Computed values

- rock salt europium sulfide (#225): DFT-r2SCAN largest atomic moment 6.79 μB, magnetisation 1.61 T, size of the spin polarisation at Fermi level 87 %, lead of parallel spins over the best other order 27 meV per magnetic atom; vs experiment: saturation magnetisation 1.53 T (extrapolated to 0 K)